Simulation summary

compound  space group  system  theory  calculated band gap [eV]
Cs3CaF7  Cm  -  HSE06  2.9
CsNbB2O6  Pmn21  on the r2SCAN structure  PBE0  5.6